Simulation summary

formula, symmetry, functional, lowest photon energy with direct absorption coefficient α_dir ≥ 1 μm⁻¹ [eV], theoretical absorption onset energy minus bandgap [eV], lowest photon energy with direct absorption coefficient α_dir ≥ 10 μm⁻¹ [eV], α at 589 nm (direct transitions only) [per μm], ideal solar cell efficiency for a 0.5 μm thick absorber with direct absorption only [%]
PdHg₂Cs₂Cl₈, C2/m, r2SCAN+rVV10 shifted to the HSE06 gap, 4.21, 0.81, 4.55, 0.00, 0.6